DFT results

Formula; Symmetry; Method; Result
Ba₃WInP₄; C2/c, No. 15; DFT-r2SCAN; cell volume V (Z = 16) 4268 Å³
In₈Al₄SbAs₁₁; P1, No. 1; r²SCAN+rVV10; "cell volume V 638.4 Å³; number of atoms in the cell 24"
LiNd₂RuO₆; P2₁/c, No. 14; DFT-r2SCAN; cell volume V (Z = 2) 240.0 Å³
RbPN₂; I-42d, No. 122; DFT-r2SCAN; "cell volume V (16 atoms) 209.1 Å³; volume per atom 13.07 Å³"
LaBiCu₂O₂S₂; P4mm, No. 99; DFT-r2SCAN; "cell volume V 132.1 Å³; number of formula units Z 1"
AlBN2; Pmn21; MACE-MPA-0+D3(BJ) (machine-learned potential); cell volume V (8 atoms) 64.08 Å³
NaPaO₃; Pnma, No. 62; DFT-r2SCAN; "cell volume V (Z = 4) 289.4 Å³; volume per atom 14.47 Å³"
InVO₄-V; -; PET-OMAD-S (machine-learned potential); cell volume V (12 atoms) 131.5 Å³